Calculations on TaV4H4 (space group I4/m, No. 87) with r2SCAN+rVV10, from the optical spectrum yield an intraband plasma energy ħω_p of 4.05 eV.
Calculations on NbTe4 (space group P4/mcc, No. 124) with r2SCAN+rVV10, from the optical spectrum yield an intraband plasma energy ħω_p of 2.37 eV.